With r2SCAN meta-GGA, we obtain for MnGaGe (space group P4/nmm) a density of 6.73 g/cm³, an energy above competing phases of 38 meV/atom, a cohesive energy of 3.43 eV/atom and a states at Fermi level of 0.43 per eV per atom.

Calculations on ScAsS3 (space group P21/m) with r2SCAN meta-GGA yield a density of 3.22 g/cm³, an energy above competing phases of 55 meV/atom and a cohesive energy of 4.26 eV/atom.

Calculations on amorphous TiHfOx (Ti:Hf = 59:41) with r2SCAN+rVV10 (remark: a learned potential made the glass) yield a density of 6.341 g/cm³, a Young's modulus of 140.574 GPa, a mean coordination of the cations of 6.030, a mean bond length of 2.019 Å and a formation energy of -3.477 eV/atom.

Calculations on Y2CuAl3 (space group R-3m) with r2SCAN meta-GGA yield a density of 4.63 g/cm³, an energy above competing phases of 25 meV/atom, a cohesive energy of 4.33 eV/atom and a states at Fermi level of 0.59 per eV per atom.

With DFT (PBEsol), we obtain for ZrCu4Ag (space group F-43m) a density of 9.20 g/cm³, an energy above competing phases of -39 meV/atom and a states at Fermi level of 0.67 per eV per atom.

Calculations on TiTa3Nb6 (space group P2_1/m) with r2SCAN meta-GGA yield a density of 10.63 g/cm³, an energy above competing phases of 24 meV/atom, a cohesive energy of 6.69 eV/atom and a states at Fermi level of 1.36 per eV per atom.

Calculations on FeNiSb4 (space group P21) (no spin) with r2SCAN meta-GGA yield a density of 8.15 g/cm³, a cohesive energy of 3.27 eV/atom and a states at Fermi level of 0.076 per eV per atom. As measured, Fe0.5Ni0.5Sb2 (alloy, loellingite, Pnnm) has a density of 8.12 g/cm³.

With r2SCAN+rVV10, we obtain for AuSiNS (space group Pna2_1) a density of 6.45 g/cm³, an energy above competing phases of 88 meV/atom and a cohesive energy of 4.79 eV/atom.